Simulation summary

We ran BSE on r2SCAN on BaGa(BO3)F2 (P63/m) and found that its linear dichroism in F K-edge XAS is 2.20 Mb and its BSE core-exciton binding energy of the first F K-edge peak is 1.8 eV.